Calculated properties

## Pb2TeSe (P4/mmm, #123)
DFT-PBEsol results
conventional cell volume (4 atoms): 124.4 Å³
volume per atom: 31.11 Å³

## ScAgAlSn intermetallic (Pmmm, #47)
PET-OMat-S (machine-learned potential) results
volume of the unit cell: 79.11 Å³
number of formula units Z: 1

## CdHgZnTe3 (cadmium mercury zinc telluride) (Imm2, #44)
PET-OMAD-S+D3(BJ) (machine-learned potential) results
conventional cell volume: 371.7 Å³
number of formula units Z: 2

## MgHf3Ti2Ni6 (Immm)
MACE-MPA-0 (machine-learned potential) results
cell volume (Z = 2): 363.7 Å³

## SnZrTe3 (tin zirconium telluride) (R3m, #160)
DFT-r2SCAN results
conventional cell volume (hexagonal axes, Z = 3): 573.5 Å³

## NaVTeO5 (P2_1/c, #14)
DFT-r2SCAN results
conventional cell volume: 502.7 Å³
number of formula units Z: 4

## PbSb (lead antimonide) (I-4m2, #119)
DFT-PBEsol results
cell volume: 119.6 Å³
number of atoms in the cell: 4

## GdPdAl intermetallic (P-62m, #189)
DFT-HSE06 results
volume of the conventional unit cell: 183.5 Å³
number of formula units Z: 3

## Rb2NaAs (rubidium sodium arsenide) (P6_3/mmc, #194)
DFT-HSE06 results
conventional cell volume (8 atoms): 291.2 Å³

## Zn8S7Se (P3m1, #156)
MACE-MPA-0 (machine-learned potential) results
unit cell volume (16 atoms): 330.3 Å³

## Ca2Ni2Cu (Immm)
DFT-r2SCAN results
unit cell volume: 182.1 Å³
number of atoms in the cell: 10
volume per atom: 18.21 Å³

## AgTlSe2O8 (C2/m, #12)
PET-MAD-S 1.6 (machine-learned potential) results
volume of the unit cell: 363.4 Å³
number of formula units Z: 2

## ZnHg2STe2 (P3m1, #156)
DFT-r2SCAN results
cell volume: 179.3 Å³
number of atoms in the cell: 6

## Hf3ZrN4 (hafnium zirconium nitride) (Pm-3m, #221)
DFT-PBE results
volume of the conventional unit cell: 94.18 Å³
number of atoms in the cell: 8

## Sb2As (P-3m1)
r2SCAN+rVV10 results
cell volume V (Z = 1): 76.98 Å³

## CaHgSn (P63/mmc)
DFT-HSE06 results
remark: doubtful: it relaxed to a cell whose proportions differ from the given one's by over 8%
unit-cell volume (6 atoms): 165.0 Å³
volume per atom: 27.50 Å³